{"compound": "Nb5Pd", "space_group": "Cmmm", "method": "r2SCAN+DMFT at 600 K with a fixed double counting", "magnetic ions' share of the states at the poorer edge of the gap by DMFT, taken as 0 if there is no gap or a wide band sets it [%]": 0.00}
{"compound": "Al₄FeMn", "space_group": "P4/mmm, No. 123", "method": "r2SCAN+DMFT at 600 K with a fixed double counting", "magnetic ions' share of the states at the poorer edge of the gap by DMFT, taken as 0 if there is no gap or a wide band sets it [%]": 0.00}
{"compound": "Ti4N5", "space_group": "I4/m", "method": "r2SCAN+DMFT at 600 K with a fixed double counting", "magnetic ions' share of the states at the poorer edge of the gap by DMFT, taken as 0 if there is no gap or a wide band sets it [%]": 0.00}
{"compound": "Ba3Fe4Zn2As4P2", "space_group": "I4/mmm", "system": "double counting: fixed, kelvin: 600", "method": "PBEsol+DMFT at 600 K with a fixed double counting", "magnetic ions' share of the states at the poorer edge of the gap by DMFT, taken as 0 if there is no gap or a wide band sets it [%]": 0.00}